DFT results

Cd5ZnSe2Te4 (P3m1); PBEsol+U; volume of the conventional unit cell: 372.7 Å³; number of formula units Z: 1
rhombohedral Br₃Cl₃Sc₂ (R3, No. 146); vdW-DF-cx; cell volume (hexagonal axes): 636.0 Å³; number of formula units Z: 3
MgNi4Ge6 (I-42m); r²SCAN; unit cell volume (Z = 2): 334.8 Å³
tetragonal CuGaSi₂Sr (I4̄m2, No. 119); MACE-MPA-0 (machine-learned potential); volume of the unit cell: 185.8 Å³; number of formula units Z: 2
TaCoIr (Pmma); MACE-MPA-0 (machine-learned potential); cell volume: 171.0 Å³; number of atoms in the cell: 12
Ba2TiO4 (I4/mmm); r²SCAN; unit cell volume (14 atoms): 214.2 Å³; volume per atom: 15.30 Å³
monoclinic ordered W₀.₅Mo₀.₅Si₀.₅Ge₁.₅ (Cm, No. 8); LDA; cell volume V: 172.2 Å³; number of atoms in the cell: 12
tetragonal AlPd₂ (I4/mmm, No. 139); BLYP; unit cell volume (6 atoms): 93.32 Å³
tetragonal NNi₂Si₂Sr (I4/mmm, No. 139); r²SCAN; cell volume V (Z = 2): 173.4 Å³
orthorhombic Ag₂GeSeTe₂ (Cmc2₁, No. 36); MACE-MPA-0 (machine-learned potential); unit cell volume (24 atoms): 731.6 Å³
β-Sn; PET-OMat-S (machine-learned potential); conventional cell volume: 113.9 Å³; number of atoms in the cell: 4; volume per atom: 28.48 Å³
Ti5Co7 (P-3m1); GGA-PBEsol; volume of the unit cell (12 atoms): 146.6 Å³; volume per atom: 12.22 Å³
hexagonal C₂GaNb₃ (P6₃/mmc, No. 194); r²SCAN; unit cell volume (12 atoms): 160.1 Å³
tetragonal Cd₂CuV (P4/mmm, No. 123); GGA-PBEsol; unit cell volume (Z = 1): 66.26 Å³
cubic CsF₃Sn (Pm3̄m, No. 221); GGA-PBEsol; cell volume: 104.5 Å³; number of atoms in the cell: 5; volume per atom: 20.90 Å³
tetragonal AlF₄K (P4/mbm, No. 127); PET-OMat-S+D3(BJ) (machine-learned potential); unit-cell volume (Z = 2): 160.4 Å³
trigonal NbS₅TeW₂ (P3m1, No. 156); HSE06+D3(BJ); unit cell volume: 162.2 Å³; number of formula units Z: 1
MgPt(OH)6 (R3); r²SCAN+D3; cell volume V (hexagonal axes): 325.5 Å³; number of formula units Z: 3
triclinic GeSeTe (P1, No. 1); r²SCAN+rVV10; unit cell volume (6 atoms): 180.8 Å³
hexagonal O₇P₂Si (P6₃/m, No. 176); MACE-MPA-0 (machine-learned potential); conventional cell volume (Z = 2): 240.4 Å³
orthorhombic Al₄As₄MgTe₂Zn (Pmn2₁, No. 31); r²SCAN; cell volume V: 609.4 Å³; number of formula units Z: 2; volume per atom: 25.39 Å³
tetragonal ordered In₀.₇₅Ga₀.₂₅As (P4̄m2, No. 115); r²SCAN; unit cell volume: 216.0 Å³; number of atoms in the cell: 8
hexagonal Na3Bi (P63/mmc); r²SCAN; unit cell volume: 245.2 Å³; number of formula units Z: 2
trigonal LaMnO₆Ru (P312, No. 149); r²SCAN+rVV10; unit-cell volume: 114.3 Å³; number of formula units Z: 1
AlNTi₂ MAX phase; optB86b-vdW; cell volume V: 104.6 Å³; number of atoms in the cell: 8
Ca24Mg7PtO32 (C2/m); PBE0; unit cell volume (Z = 2): 1638 Å³
trigonal In₃Pd₂ (P3̄m1, No. 164); GGA-PBEsol; unit cell volume (5 atoms): 98.00 Å³
trigonal BaHg₂P₂Sr (P3̄m1, No. 164); MS2; volume of the conventional unit cell: 160.6 Å³; number of formula units Z: 1; volume per atom: 26.77 Å³
triclinic C₁₀H₄O₂Se₄ (P1̄, No. 2); r²SCAN+D3(BJ) (remark: doubtful: the cell isn't fully relaxed); cell volume V: 557.8 Å³; number of formula units Z: 2; volume per atom: 13.94 Å³
rutile O₂V (P4₂/mnm, No. 136); MACE-MPA-0 (machine-learned potential); volume of the unit cell (Z = 2): 62.05 Å³; volume per atom: 10.34 Å³
trigonal Mg₁₂S₂₂Se (P3, No. 143); HSE; volume of the unit cell: 676.2 Å³; number of formula units Z: 1
CsMgSiTe3 (C2/m); r²SCAN+rVV10; unit cell volume (Z = 4): 860.6 Å³